First-principles data

r2SCAN meta-GGA gives Pd8Mn2S in Immm, No. 71 a states at the Fermi level of 0.36 per eV per atom.

r2SCAN+U+rVV10 shifted to the HSE06 gap gives CrMn3O8 in R-3m, No. 166 a refractive index at 589 nm (across c) of 3.00 and a refractive index at 589 nm (along c) of 2.33.

DFT-LDA gives LaMgNO in P4/mmm, No. 123 a shear modulus (Hill average) of 73.87 GPa, a Young's modulus (Hill average) of 187.1 GPa, an elastic constant C11 of 195.2 GPa, an elastic constant C12 of 78.91 GPa, an elastic constant C13 of 92.29 GPa and an elastic constant C33 of 320.8 GPa.

r2SCAN meta-GGA predicts that ZnFe3Nb2 in P63/mmc, No. 194 has a bulk modulus of 167 GPa.

HSE06 hybrid DFT gives the F_i–C_Ge complex in Ge (remark: shallow levels aren't counted) a highest stable charge of 1 e and a lowest stable charge of -1 e.

HSE06 hybrid DFT gives chalcopyrite BeCN2 (nonmagnetic calculation) a volume of 6.0 Å³ per atom.

HSE06 hybrid DFT predicts that ZnMgS2 in I-42d, No. 122 (uniaxial strain ∥ [110]: +2%) has a calculated smallest direct gap of 3.806 eV, an energy relative to the unstrained cell of 1.819 meV/atom and a uniaxial stress, positive in tension of 1.361 GPa.

MS0 predicts that Mg2Ca2SiGe in Imma, No. 74 has a calculated band gap of 0.39 eV.

r2SCAN meta-GGA gives V4SiC2 in Cmcm, No. 63 a bulk modulus of 242 GPa.

HSE06 hybrid DFT predicts that amorphous Ge26Te74 (remark: a learned potential made the glass) has a calculated gap without tail states of 1.289 eV.

r2SCAN+rVV10 shifted to the HSE06 gap gives Sn3As2S6 in P-3, No. 147 a refractive index at long wavelengths of 3.34, an electronic permittivity of 11.1, a refractive index at 589 nm of 3.78, a birefringence at long wavelengths of 0.099, a birefringence at 589 nm of 0.191 and an onset of direct absorption at 1 per μm of 1.39 eV.

r2SCAN meta-GGA gives HfRu2Ge in Fm-3m, No. 225 an electrons per atom (filled shells, Ge 4p) of 2.7 and a band centre from the Fermi level (filled shells, Ge 4p) of -5.06 eV.